First-principles data

orthorhombic Gd2GeB2O8 in Pbcn, orthorhombic by DFT-r2SCAN => density 6.39 g/cm³, energy above competing phases -8 meV/atom, cohesive energy 6.59 eV/atom